DFT results

r²SCAN run on BaAu3Sn [P4/nmm] finished: hyperbolic spectral bandwidth Δ(ħω) = 0.00 eV, average imaginary part of the interband relative permittivity (800–2500 nm) = 23